Computed values

delta-strontium metasilicate by PBEsol, at the ground state's structure -> estimated depth of Ce³⁺'s 5d level below the conduction band 0.93 eV
perovskite gadolinium scandium oxide by PBEsol, at the ground state's structure -> estimated depth of Ce³⁺'s 5d level below the conduction band 0.40 eV
lanthanum aluminum oxide La3Al5O12 (Ia-3d, cubic) by PBEsol, at the ground state's structure -> estimated depth of Ce³⁺'s 5d level below the conduction band 0.27 eV